Computed values

According to DFT-r2SCAN, AgHg₂PO₄ (space group Pbam) has a silver electric field gradient (V_zz) of 6.79 ×10²¹ V/m², an EFG asymmetry parameter η at the Ag site of 0.29, a phosphorus electric field gradient (V_zz) of -1.27 ×10²¹ V/m² and an EFG asymmetry parameter η at the P site of 0.61.